Simulation summary

We ran DFT (r2SCAN) on Ru<sub>2</sub>Pt [I4/mmm, tetragonal] and found that its ρ × λ (worst axis) is 10.7 ×10⁻¹⁶ Ω m².

When SrCrCuAs2 [I-4m2] is calculated with DFT (r2SCAN), the ρ × λ (worst axis) is 41.4 ×10⁻¹⁶ Ω m² and the transport spin polarization P<sub>t</sub> is 100 %.

We ran DFT (r2SCAN) on LaZnGa<sub>3</sub> [I4mm, tetragonal] and found that its ρ × λ (worst axis) is 38.4 ×10⁻¹⁶ Ω m².

When Ag<sub>4</sub>Mo<sub>2</sub>O<sub>9</sub> [P-1, triclinic] is calculated with DFT (r2SCAN), the ρ × λ (worst axis) is 462 ×10⁻¹⁶ Ω m² and the transport spin polarization P<sub>t</sub> is -3 %.